Calculated properties

ScSbO3 [R-3] by r²SCAN+rVV10 => unit cell volume (hexagonal axes, Z = 6) 481.5 Å³, volume per atom 16.05 Å³
monoclinic BT2 (BaTi2O5) [#5] by r2SCAN => unit cell volume 612.6 Å³, number of atoms in the cell 48
hexagonal osmium (Os) [#194] by SevenNet-l3i5 (machine-learned potential) => unit cell volume (2 atoms) 28.71 Å³
monoclinic Sb4Se3STe2 [#6] by r²SCAN+rVV10 => unit cell volume 287.7 Å³, number of formula units Z 1
monoclinic ordered ZnSn0.5Si0.5N2 [#7] by r2SCAN => unit cell volume 188.5 Å³, number of atoms in the cell 16
tetragonal WGa3 [#139] by PBE => unit cell volume (8 atoms) 125.1 Å³, volume per atom 15.64 Å³
rhombohedral Sc3AgZn8 [#160] by r2SCAN => unit cell volume (hexagonal axes, 36 atoms) 580.3 Å³
orthorhombic Sr2HgS3 [#43] by r2SCAN => unit cell volume 2499 Å³, number of formula units Z 16
HfPtAl [P-62m] by r2SCAN => unit cell volume (9 atoms) 156.5 Å³
hexagonal tungsten mononitride (WN) [#186] by SG4 => unit cell volume 159.6 Å³, number of formula units Z 8
hexagonal LuSc [#187] by PBE+U => unit cell volume (2 atoms) 53.73 Å³
orthorhombic CdGe3Zn2O6 [#35] by rev-vdW-DF2 => unit cell volume 361.1 Å³, number of atoms in the cell 24
TmCd [Pm-3m] by PBE+D3+U => unit cell volume 52.17 Å³, number of formula units Z 1
tetragonal Pa2Ni [#140] by r2SCAN => unit cell volume 243.5 Å³, number of atoms in the cell 12
orthorhombic VMoN2 [#38] by PET-OMat-S (machine-learned potential) => unit cell volume 150.5 Å³, number of formula units Z 4, volume per atom 9.406 Å³
rhombohedral YTcI [#166] by r2SCAN => unit cell volume (hexagonal axes) 538.4 Å³, number of atoms in the cell 18, volume per atom 29.91 Å³